Within r2SCAN+rVV10, Zn5TeS6 in P42/mmc, No. 131 is found to have a net magnetisation per formula unit of 0.00 Bohr magnetons. Within DFT-HSE06, Mg2MnGa3 in R-3m, No. 166 is found to have a net magnetisation per formula unit of 0.00 Bohr magnetons.